Simulation summary

Within derived from diffusion Monte Carlo on cohesion (with LDA's fixed nodes) and from the RPA on formation and cohesion (on r2SCAN's orbitals), chalcopyrite magnesium silicon arsenide [I-42d, no. 122] is found to have a shortfall of the RPA's cohesive energy of 0.14 eV per atom.